First-principles data

When a Pnnm CrB<sub>4</sub>(101)/Pm-3m LuMg(100) junction is calculated with r²SCAN+rVV10, the work of separation per unit area is 3.31 J/m2, the minimum interfacial distance is 2.38 Å and the Φ(film) − Φ(substrate) is 2.08 eV. We ran r²SCAN+rVV10 on a Pm-3m LuPd(110)/C2/m TaSb<sub>2</sub>(20-1) junction and found that its work of separation per unit area is 2.12 J/m2, its minimum interfacial distance is 2.69 Å and its Φ(film) − Φ(substrate) is -1.40 eV. When an I-42d CuAlTe<sub>2</sub>(110)/I-42d CuInSe<sub>2</sub>(110) junction is calculated with r²SCAN+rVV10, the work of separation per unit interface area is 1.09 J/m2, the minimum distance across the interface is 2.38 Å and the interface dipole Δ is -0.05 eV. We ran r²SCAN+rVV10 on P-3m1 Er2O2Se(0001) on R-3m GeSb2Te4(0001) and found that its work of separation per unit area is 0.32 J/m2, its minimum interfacial distance is 3.24 Å and its interface dipole Δ is 0.09 eV. We ran r²SCAN+rVV10 on a P-6m2 WC(10-10)/Ia-3 Lu<sub>2</sub>O<sub>3</sub>(110) junction (remark: this method failed a lab check: work of separation) and found that its work of separation per unit area is 1.50 J/m2. When Ti(0001) on Ta-ended Ta2B(001) (CuAl2 structure) is calculated with r²SCAN+rVV10, the interface separation energy is 4.60 J/m2, the interfacial work of adhesion (bounded above by 2γ of the metal) is 4.60 J/m2, the θ<sub>c</sub> is 24 ° and the interface spacing is 2.39 Å. When a R32 Ni<sub>3</sub>S<sub>2</sub>(01-12)/Fm-3m LaH<sub>2</sub>(110) junction is calculated with r²SCAN+rVV10, the work of separation per unit area is 3.15 J/m2, the minimum interfacial distance is 1.53 Å and the Φ(film) − Φ(substrate) is 2.69 eV. When a R-3m KNdTe<sub>2</sub>(0001)/F-43m GaAs(111)B junction, lattice match 2 is calculated with r²SCAN+rVV10, the work of separation per unit area is 0.642 J/m2, the minimum interfacial distance is 2.71 Å and the interface dipole Δ is -3.16 eV. When a Fm-3m HfO<sub>2</sub>(111)/I-42d MgSiAs<sub>2</sub>(100) junction is calculated with r²SCAN+rVV10, the work of separation per unit area is 0.881 J/m2, the minimum interfacial distance is 1.70 Å and the interface dipole Δ is -1.34 eV. When Ir(111) deposited on thortveitite-type Sc<sub>2</sub>Si<sub>2</sub>O<sub>7</sub>(110) is calculated with r²SCAN+rVV10 (remark: this method failed a lab check: a work of adhesion's change between two substrates), the interface separation energy is 0.95 J/m2, the interfacial work of adhesion (bounded above by 2γ of the metal) is 0.95 J/m2 and the θ<sub>c</sub> is 132 °. When a Pnma TiSi(001)/Pnnm Zr<sub>2</sub>Se(010) junction is calculated with r²SCAN+rVV10, the work of separation per unit area is 3.07 J/m2, the minimum interfacial distance is 2.55 Å and the Φ(film) − Φ(substrate) is 0.195 eV. We ran r²SCAN+rVV10 on Rh(111) deposited on B-terminated aluminium diboride-type TiB<sub>2</sub>(0001) (remark: this method failed its lab check) and found that its interface separation energy is 5.25 J/m2, its interfacial work of adhesion (bounded above by 2γ of the metal) is 5.25 J/m2 and its θ<sub>c</sub> is 15 °. We ran r²SCAN+rVV10 on a Fm-3m Ac(111)/R-3c AlF<sub>3</sub>(01-12) junction, lattice match 3 (remark: this method failed a lab check: work of separation) and found that its work of separation per unit area is 1.17 J/m2. We ran r²SCAN+rVV10 on an Im-3m Cr(100)/P3<sub>1</sub>21 Te(10-10) junction (remark: this method failed a lab check: work of separation) and found that its work of separation per unit area is 2.17 J/m2. We ran r²SCAN+rVV10 on an Im-3m V(110)/P6<sub>3</sub>mc AlN(0001)A junction, lattice match 3 (remark: this method failed a lab check: work of separation) and found that its work of separation per unit area is 4.27 J/m2. When a Fm-3m TaC(100)/P6<sub>3</sub>/mmc GaSe(0001) junction is calculated with r²SCAN+rVV10 (remark: this method failed a lab check: work of separation), the work of separation per unit area is 0.607 J/m2. We ran r²SCAN+rVV10 on a F-43m GaP(111)B/P-3m1 La<sub>2</sub>O<sub>3</sub>(0001) junction and found that its work of separation per unit area is 1.01 J/m2, its minimum interfacial distance is 1.82 Å and its interface dipole Δ is 0.84 eV. We ran r²SCAN+rVV10 on a P-6m2 WC(10-10)/I-42d AgGaS<sub>2</sub>(101) junction (remark: this method failed a lab check: work of separation) and found that its work of separation per unit area is 1.53 J/m2. When a Fm-3m Fe<sub>3</sub>Si(100)/Pnma Nb<sub>2</sub>C(011) junction is calculated with r²SCAN+rVV10, the work of separation per unit area is 4.05 J/m2, the minimum interfacial distance is 1.94 Å and the Φ(film) − Φ(substrate) is 0.29 eV. We ran r²SCAN+rVV10 on a Pm-3m RbCaF<sub>3</sub>(110)/Fm-3m CaF<sub>2</sub>(110) junction and found that its work of separation per unit area is 0.784 J/m2, its minimum interfacial distance is 2.25 Å and its interface dipole Δ is 1.15 eV. We ran r²SCAN+rVV10 on P63/mcm Mn5Ge3(0001) on P42/nmc ZrO2(101) (remark: this method failed a lab check: work of separation) and found that its work of separation per unit area is 1.22 J/m2. When a P6<sub>3</sub>/mmc Hf<sub>2</sub>S(0001)/Pm-3m MgPd(111) junction is calculated with r²SCAN+rVV10, the work of separation per unit area is 3.61 J/m2, the minimum interfacial distance is 2.57 Å and the Φ(film) − Φ(substrate) is 0.05 eV. When a Cmc2<sub>1</sub> Zn<sub>2</sub>PN<sub>3</sub>(100)/P6<sub>3</sub>mc GaN(10-10) junction is calculated with r²SCAN+rVV10, the work of separation per unit area is 1.55 J/m2, the minimum interfacial distance is 1.99 Å and the interface dipole Δ is -0.721 eV. When Ni(111) on Ca-ended CaSnO3(010) (orthorhombic perovskite structure) is calculated with r²SCAN+rVV10 (remark: this method failed a lab check: a work of adhesion's change between two substrates), the interface separation energy is 1.12 J/m2, the interfacial work of adhesion (bounded above by 2γ of the metal) is 1.12 J/m2 and the θ<sub>c</sub> is 123 °. When a Pm-3m AuZn(110)/P-43m Cu<sub>3</sub>TaSe<sub>4</sub>(110) junction is calculated with r²SCAN+rVV10 (remark: this method failed a lab check: work of separation), the work of separation per unit area is 1.05 J/m2. We ran r²SCAN+rVV10 on a Fm-3m CoSi<sub>2</sub>(110)/Fm-3m CsF(110) junction (remark: this method failed a lab check: work of separation) and found that its work of separation per unit area is 0.428 J/m2. We ran r²SCAN+rVV10 on a P-1 HfZrO<sub>4</sub>(110) [baddeleyite (110)]/R-3c Ba<sub>3</sub>W<sub>2</sub>O<sub>9</sub>(11-20) junction and found that its work of separation per unit area is 0.863 J/m2, its minimum interfacial distance is 2.08 Å and its interface dipole Δ is 1.79 eV. We ran r²SCAN+rVV10 on a P-3m1 Mg<sub>3</sub>Sb<sub>2</sub>(10-11)/I-42d CdSnP<sub>2</sub>(110) junction and found that its work of separation per unit area is 0.70 J/m2, its minimum interfacial distance is 2.45 Å and its interface dipole Δ is -1.39 eV. We ran r²SCAN+rVV10 on a F-43m ZnSe(100)/Fm-3m SrO(100) junction and found that its work of separation per unit area is 0.860 J/m2, its minimum interfacial distance is 1.94 Å and its interface dipole Δ is 2.62 eV. When Pm-3m TiRe(111) on P4/nmm WO3(001) is calculated with r²SCAN+rVV10 (remark: this method failed a lab check: work of separation), the work of separation per unit area is 2.67 J/m2. We ran r²SCAN+rVV10 on a P-3m1 HfS<sub>2</sub>(0001)/P6<sub>3</sub>/mmc Na<sub>3</sub>P(0001) junction and found that its work of separation per unit area is 0.55 J/m2, its minimum interfacial distance is 2.79 Å and its interface dipole Δ is 2.39 eV. We ran r²SCAN+rVV10 on Ni(111) deposited on ilmenite-type ZnTiO<sub>3</sub>(0001) (remark: this method failed a lab check: a work of adhesion's change between two substrates) and found that its interface separation energy is 1.25 J/m2, its interfacial work of adhesion (bounded above by 2γ of the metal) is 1.25 J/m2 and its θ<sub>c</sub> is 120 °.